formula, space group, system, measured, theory, remark, result
rhombohedral Bi₂Se₂S, R3m, "sulfur on the bismuth site, site 3a at 0 0 0.2", -, r2SCAN+rVV10 with HSE06 band edges, -, ZPL (h⁺ capture at q = 0) 0.74 eV; relaxation energy for hole capture in charge state 0 0.44 eV; mean phonon energy ħω for hole capture at q = 0 11 meV; lower limit of the Huang-Rhys parameter for hole capture at q = 0 41.3; classical barrier for nonradiative hole capture in charge state 0 0.05 eV
trigonal CdAl₂SnO₆, P-3m1, "neutral oxygen monovacancy (next to 1 Al), 30-atom cell", -, r2SCAN+D3(BJ), -, average outward relaxation of the first-neighbor shell around the defect 0.636 Å; largest host-atom relaxation distance 0.686 Å
monoclinic Pd₂Ag₂Ga₇, C2/m, -, -, r2SCAN meta-GGA, -, small-sphere absorption in water over the 400–700 nm range 10 μm²/μm³; small-sphere absorption in water over the 700–1350 nm range 2.8 μm²/μm³
Sn4Ge3Si3, Cm, "neutral Sn vacancy (next to 4 Ge), 30-atom cell, from the pure elements", -, rSCAN, doubtful: it includes the strain energy of another functional's geometry, formation energy 0.31 eV
orthorhombic PrNiGa₂, Cmmm, -, -, r2SCAN meta-GGA, -, elastic tensor component C44 54.9 GPa; elastic tensor component C55 37.1 GPa; elastic tensor component C66 62.7 GPa
tetragonal Ca₂Ir₄Ge₃As, P-4m2, -, -, r2SCAN meta-GGA, -, elastic tensor component C11 194 GPa; elastic tensor component C12 127 GPa; elastic tensor component C13 123 GPa; elastic tensor component C33 206 GPa; elastic tensor component C44 44.3 GPa; elastic tensor component C66 51.2 GPa
orthorhombic SrCaHgAs₂, Cmc2₁, "(010) slab, 17.0 Å film", -, MACE-MPA-0 (machine-learned potential), -, surface formation energy 0.64 J m-2
tetragonal Sr₂MnNbO₆, I4/m, -, -, r2SCAN+U, -, ρ 5.56 g/cm3
tetragonal LaNd₂SnO, P4/mmm, -, -, HISS, -, computed energy gap 0.00 eV
WZ gallium arsenide, -, -, "GaAs (phase not stated): band gap 1.4 eV (n+ layer, rounded value)", optB88-vdW, -, computed energy gap 0.34 eV
triclinic C₂₂H₁₈CuLu₂N₂O₁₈, P-1, "(01-2) slab, terminated by 2 H, with H (out of HO), a half layer of C, O (out of HO), O and C₃H beneath", -, r2SCAN+rVV10, -, local moment on the copper atoms nearest the surface 0.67 μB
PdGeF6, R-3, -, -, r2SCAN meta-GGA, -, Pd-projected ⟨ωph⟩ 159 cm^-1; Ge-projected ⟨ωph⟩ 311 cm^-1; F-projected ⟨ωph⟩ 335 cm^-1
ZnO2, I41/amd, -, -, r2SCAN meta-GGA, -, energy relative to the Pa-3 phase 631.8 meV per atom
monoclinic HfS₃ (hafnium trisulfide), P2₁/m, -, -, r2SCAN+D4, -, energy cost of exfoliation per unit area (ΔE_exf) 16.3 meV Å⁻²; exfoliation energy per unit area without the van der Waals term 5.15 meV Å⁻²
tetragonal V₅Ir₄Pt, P4/mmm, -, -, r2SCAN meta-GGA, -, V 3d electron count per atom (filled states) 3.9; occupied V 3d band centre relative to EF -2.06 eV; Ir 5d electron count per atom (filled states) 7.9; occupied Ir 5d band centre relative to EF -3.56 eV; Pt 5d electron count per atom (filled states) 8.9; occupied Pt 5d band centre relative to EF -4.26 eV
Ni2SiO4, Fd-3m, -1.5% uniaxial strain along [111], -, DFT (PBEsol), -, magnetization M 0.57 μ_B/atom
Li5Al2CrNb2O10, R-3m, -, -, r2SCAN meta-GGA, -, modulus of rigidity 106 GPa; Young modulus 259 GPa
rhombohedral RbBa₂IO₆, R-3, -, -, HSE06 hybrid DFT, -, computed direct band gap 5.02 eV; computed band gap with SOC 4.66 eV; computed minimum direct band gap with spin-orbit coupling 5.03 eV
MnInCrO4, Imma, at 600 K, -, r2SCAN+U, -, lattice thermal conductivity 9.7 W m⁻¹ K⁻¹; isotope-pure lattice thermal conductivity (LTC) 9.8 W m⁻¹ K⁻¹; lattice thermal conductivity at a crystallite size of 100 nm 5.4 W m⁻¹ K⁻¹; lattice thermal diffusivity αL 3.0 mm²/s; CV 3.23 MJ/(m³ K); heat-capacity-weighted relative anharmonic linewidth (% of phonon frequency) 2.3
tetragonal SiH₈, I-4m2, at 2 GPa, -, r2SCAN+D3(BJ), -, hole eff. mass (directional harmonic avg.) 1.785 m_e
orthorhombic IrPd₂Al₄, Cmmm, -, -, r2SCAN meta-GGA, -, bulk modulus K 164 GPa
orthorhombic Rb₂CaSn, Cmcm, -, -, r2SCAN meta-GGA, -, E_form -0.16 eV/atom
WRu3, P63/mmc, (10-13) surface, -, r2SCAN+rVV10, -, work function Φ 4.57 eV
monoclinic RbSrTiCl₆, Cc, -, -, r2SCAN+U+rVV10, -, onset of opposite-spin states below the top of the valence band 1.78 eV; energy of the other spin channel's band edge above the conduction band minimum 0.63 eV